Calculated properties

r²SCAN+rVV10 gives Tl4TeBr2 (I-42d) a conduction-band effective mass of 0.28 m_0.
MACE-MPA-0 (machine-learned potential) predicts that MnFe2PdCo2 (P2/m) has a cell volume per atom of 12.7 A^3/atom.
r²SCAN gives MnSc2S4 (C2/m) a magnetization M of 0.00 μ_B/atom.
SCAN gives CsSnSbBr6 (P312) a cell volume per atom of 43.4 A^3/atom.
HSE06 predicts that AgHf2TeO8 (Cmmm) has a largest unsigned sphere-projected magnetic moment among silver sites of 0.54 Bohr magnetons and a largest unsigned sphere-projected magnetic moment among oxygen sites of 0.10 Bohr magnetons.
r²SCAN+rVV10 predicts that KNaCeCl6 (P-31c) has a d_NN(Ce–Cl) of 2.63 Å, a d_NN(Na–Cl) of 2.77 Å and a d_NN(K–Cl) of 3.09 Å.
r²SCAN predicts that CoNi2B (Cmcm) (remark: metallic, and in good metals electrons carry most of the heat) has a ratio of bulk modulus to shear modulus of 2.58, a longitudinal wave velocity of 6.48 km s⁻¹, a shear wave velocity of 3.28 km s⁻¹, a mean acoustic wave velocity of 3.67 km s⁻¹, a T_D of 521 K and a κ_L,min of 1.6 W m⁻¹ K⁻¹.
r²SCAN+U+rVV10 gives CsBiVCl6 (P312) an electric field gradient V_zz at Cs of -6.33 ×10²¹ V/m², an asymmetry parameter η of the Cs EFG tensor of 0.00, a Cs quadrupolar coupling magnitude of 0.525 MHz, a frequency of the uppermost Cs NQR line of 0.112 MHz, an electric field gradient V_zz at Bi of 5.07 ×10²¹ V/m² and an asymmetry parameter η of the Bi EFG tensor of 0.00.